Computed values

compound & symmetry & case & functional & remark & result \\
\hline
CrLaS₃ & Pnma, #62 & (001) face, 6.5 Å film & optB88-vdW & - & max. atomic spin moment m_s 3.066 Bohr magnetons \\
SSb₂Se₂ & R-3m, #166 & - & HSE06 + spin-orbit coupling & - & relaxation-time-normalized electrical conductivity of the undoped crystal at 300 K 0.013 ×10¹⁸ per Ω m s; relaxation-time-normalized electrical conductivity of the undoped crystal at 600 K 0.22 ×10¹⁸ per Ω m s; relaxation-time-normalized electrical conductivity of the undoped crystal at 900 K 0.80 ×10¹⁸ per Ω m s \\
GeMnNi₄ & C2/m, #12 & - & r²SCAN & - & shear elastic modulus 73.5 GPa; Young's modulus E 195 GPa; lateral contraction ratio ν 0.33; mass density 8.83 g/cm^3; bulk modulus 187 GPa; universal anisotropy index A^U 1.3 \\
zirconium germanate & Cmmm, #65 & - & r²SCAN & - & theoretical direct gap E_g,dir 1.945 eV \\
Sc3Zn2Ga & P-3m1 & - & r²SCAN & - & resistivity–mean free path product along the worst axis 15.9 ×10⁻¹⁶ Ω m² \\
La4SnSbTe2 & P2/m & - & r²SCAN+rVV10 & - & N_5d(E_F) of La in states/(eV·La atom) 0.43; N_4f(E_F) of La in states/(eV·La atom) 0.068; N_5s(E_F) of Sn in states/(eV·Sn atom) 0.001; N_5p(E_F) of Sn in states/(eV·Sn atom) 0.13; N_5s(E_F) of Sb in states/(eV·Sb atom) 0.001; N_5p(E_F) of Sb in states/(eV·Sb atom) 0.062 \\
lanthanum chromate(V) & I4₁/amd, #141 & - & r²SCAN + spin-orbit coupling & - & orbital magnetic moment of chromium with spins along c -0.029 Bohr magnetons; m_L(Cr) with spins along the a direction -0.007 Bohr magnetons \\
BaCu₃O₄ & Cmmm, #65 & Bi substitutional on Cu (BiCu) (site 1 of 2), 8.33% Bi & HSE06 & doubtful & cell spin magnetic moment 4 Bohr magnetons; max. atomic spin moment m_s 0.643 Bohr magnetons \\